Calculated properties

rVV10 run on trigonal SnMoS3Te (space group P3m1, trigonal) finished: volume of the unit cell (Z = 1) = 135.8 Å³
r2SCAN run on rhombohedral Mg5ZnTe3Se3 (space group R3, rhombohedral) finished: volume of the conventional unit cell (hexagonal axes) = 1049 Å³, number of atoms in the cell = 36, volume per atom = 29.13 Å³
PBEsol run on cubic NbRh (space group Pm-3m, cubic) finished: unit cell volume (2 atoms) = 31.42 Å³, volume per atom = 15.71 Å³
r2SCAN run on hexagonal Nb2AlB6 (space group P6/mmm, hexagonal) finished: unit cell volume = 81.18 Å³, number of formula units Z = 1
AM05 run on orthorhombic Pb2ZnSSe2 (space group Imm2, orthorhombic) finished: volume of the unit cell (Z = 2) = 322.7 Å³
MACE-MPA-0 (machine-learned potential) run on tetragonal SrMn3O4 (space group P4/mmm, tetragonal) finished: volume of the unit cell = 123.2 Å³, number of formula units Z = 1
HSE06 run on HfZr3Ni2 (space group P4mm) finished: unit cell volume = 110.0 Å³, number of formula units Z = 1, volume per atom = 18.34 Å³
PET-OMat-S (machine-learned potential) run on monoclinic Zn2GeSiN4 (space group Pc, monoclinic) finished: unit cell volume = 178.3 Å³, number of formula units Z = 2
r2SCAN run on monoclinic Lu5Os2O12 (space group C2/m, monoclinic) finished: unit-cell volume (38 atoms) = 474.2 Å³
r2SCAN run on tetragonal TbNi2Si3 (space group I4/mmm, tetragonal) finished: volume of the unit cell (Z = 4) = 360.7 Å³
r2SCAN run on hexagonal Th6RuSb2 (space group P-62m, hexagonal) finished: conventional cell volume (9 atoms) = 260.5 Å³, volume per atom = 28.94 Å³
PBEsol run on tetragonal lithium auride (LiAu) (space group P4/mmm, tetragonal) finished: volume of the unit cell (Z = 1) = 28.90 Å³
r2SCAN+rVV10 run on orthorhombic K4ZnBi2 (space group C2221, orthorhombic) finished: cell volume (Z = 4) = 1115 Å³
r2SCAN run on monoclinic Cu2ZnSnSe3Te (space group Cm, monoclinic) finished: unit-cell volume = 390.8 Å³, number of formula units Z = 2
PBEsol run on trigonal AcAgSeO6 (space group P312, trigonal) finished: cell volume V (Z = 1) = 125.3 Å³
PBEsol run on hexagonal SnGe3 (space group P-6m2, hexagonal) finished: volume of the unit cell = 205.6 Å³, number of formula units Z = 2, volume per atom = 25.70 Å³